DFT results

Q: What does r²SCAN give for wurtzite MgSe (space group P63mc, hexagonal)?
A: The cell volume V is 104.8 Å³ and the number of formula units Z is 2.

Task: estimate the PBE result for PtTiSi (space group F-43m, cubic).
Answer: cell volume V (12 atoms) 205.0 Å³